[r2SCAN+SOC] Cr2TiO4 in I41/amd: Cr orbital magnetic moment (spin quantization axis along c) = -0.029 Bohr magnetons
[DFT (r2SCAN)] FeCo in C2/m: electronic density of states at the Fermi level N(EF) = 0.49 per eV per atom
[DFT (r2SCAN)] CaZn2F6 in P-31m, (10-10) surface plane, 2 F termination above Zn: surface energy γ = 0.74 J/m2
[DFT (r2SCAN)] Ba3GaGe3 in Imm2: R at λ = 450 nm = 44 %, R at λ = 550 nm = 41 %, R at λ = 633 nm = 37 %, R at λ = 650 nm = 37 %